compound  symmetry  method  result
Hf5ZrN6  C2/m  r2SCAN meta-GGA  total DOS at the Fermi energy calculated with SOC 0.29 per eV per atom; E$_{coh}$ with spin-orbit coupling 7.26 eV atom⁻¹
Ag$_{2}$Au$_{6}$Sn  C2/m, monoclinic  r2SCAN meta-GGA  total DOS at the Fermi energy calculated with SOC 0.29 per eV per atom
Ni$_{14}$AlSb  P4/mmm, tetragonal  r2SCAN meta-GGA  total DOS at the Fermi energy calculated with SOC 1.13 per eV per atom
Sr$_{3}$Au$_{2}$In  P4/mmm, tetragonal  r2SCAN meta-GGA  total DOS at the Fermi energy calculated with SOC 0.64 per eV per atom
YScPtCu  Amm2, orthorhombic  r2SCAN meta-GGA  total DOS at the Fermi energy calculated with SOC 0.65 per eV per atom; E$_{coh}$ with spin-orbit coupling 5.06 eV atom⁻¹
YPtAl$_{4}$Ge$_{2}$  R$\bar{3}$m, rhombohedral  r2SCAN meta-GGA  total DOS at the Fermi energy calculated with SOC 0.18 per eV per atom
Y$_{5}$Bi  Cmmm, orthorhombic  r2SCAN meta-GGA  total DOS at the Fermi energy calculated with SOC 0.82 per eV per atom
U$_{3}$Fe$_{2}$Ge$_{7}$  Cmmm, orthorhombic  r2SCAN meta-GGA  total DOS at the Fermi energy calculated with SOC 0.65 per eV per atom